| compound | space group | method | result |
|---|---|---|---|
| Br6K2S | Fm-3m | r²SCAN+rVV10 | occupation n_3p per K atom 6.0; K 3p-band center vs. VBM (occupied states) -12.37 eV; occupation n_3p per S atom 3.4; occupation n_4p per Br atom 5.3; Br 4p-band center vs. VBM (occupied states) -1.51 eV |
| AgCa3Pd8 | R3m | r²SCAN | occupation n_4d per Pd atom 9.5; barycentre of the filled part of the Pd 4d band referenced to the Fermi energy -2.69 eV; occupation n_4d per Ag atom 9.9; barycentre of the filled part of the Ag 4d band referenced to the Fermi energy -4.36 eV |
| AlPtZr | P-62m | r²SCAN | occupation n_4d per Zr atom 3.0; barycentre of the filled part of the Zr 4d band referenced to the Fermi energy -2.45 eV; occupation n_5d per Pt atom 8.9; barycentre of the filled part of the Pt 5d band referenced to the Fermi energy -4.21 eV; occupation n_3p per Al atom 2.4; barycentre of the filled part of the Al 3p band referenced to the Fermi energy -3.24 eV |
| Ba3La4Te8 | C2/m | r²SCAN+rVV10 | occupation n_5p per Ba atom 6.0; barycentre of the filled part of the Ba 5p band referenced to the Fermi energy -14.22 eV; occupation n_5d per La atom 2.0; occupation n_4f per La atom 0.2; barycentre of the filled part of the La 4f band referenced to the Fermi energy -2.53 eV; occupation n_5s per Te atom 1.7 |
| Cs4CuO2 | C2/m | r²SCAN+rVV10 | occupation n_5p per Cs atom 5.9; barycentre of the filled part of the Cs 5p band referenced to the Fermi energy -10.37 eV; occupation n_3d per Cu atom 9.5; barycentre of the filled part of the Cu 3d band referenced to the Fermi energy -2.83 eV; occupation n_2p per O atom 5.3; barycentre of the filled part of the O 2p band referenced to the Fermi energy -3.23 eV |
| CrO(SO4) | Pnma | r²SCAN+U | occupation n_3d per Cr atom 4.0; barycentre of the filled part of the Cr 3d band referenced to the Fermi energy -3.91 eV; occupation n_3p per S atom 1.2; barycentre of the filled part of the S 3p band referenced to the Fermi energy -7.83 eV; occupation n_2p per O atom 4.8; barycentre of the filled part of the O 2p band referenced to the Fermi energy -4.33 eV |
| antiperovskite InNSm3 | - | r²SCAN | occupation n_2p per N atom 4.0; barycentre of the filled part of the N 2p band referenced to the Fermi energy -3.46 eV |
| Y2FeB10 | Pbam | r²SCAN | occupation n_4d per Y atom 1.7; barycentre of the filled part of the Y 4d band referenced to the Fermi energy -4.11 eV; occupation n_3d per Fe atom 6.8; barycentre of the filled part of the Fe 3d band referenced to the Fermi energy -1.86 eV; occupation n_2p per B atom 2.5; barycentre of the filled part of the B 2p band referenced to the Fermi energy -5.00 eV |
| GaSi2Sr6 | Immm | r²SCAN | occupation n_4s per Ga atom 1.7; barycentre of the filled part of the Ga 4s band referenced to the Fermi energy -5.25 eV; occupation n_4p per Ga atom 3.3; barycentre of the filled part of the Ga 4p band referenced to the Fermi energy -0.65 eV; occupation n_3p per Si atom 4.0; barycentre of the filled part of the Si 3p band referenced to the Fermi energy -1.37 eV |
| B3Ir7Sn4 | P63/m | r²SCAN | occupation n_5d per Ir atom 8.0; barycentre of the filled part of the Ir 5d band referenced to the Fermi energy -3.45 eV; occupation n_5s per Sn atom 1.4; barycentre of the filled part of the Sn 5s band referenced to the Fermi energy -8.16 eV; occupation n_5p per Sn atom 2.5; barycentre of the filled part of the Sn 5p band referenced to the Fermi energy -4.35 eV |
| Ca3Rh | Pnma | r²SCAN | occupation n_4d per Rh atom 9.1; barycentre of the filled part of the Rh 4d band referenced to the Fermi energy -1.80 eV |
| CoDy3GaS7 | P63 | r²SCAN | occupation n_3p per S atom 4.7; S 3p-band center vs. VBM (occupied states) -2.64 eV |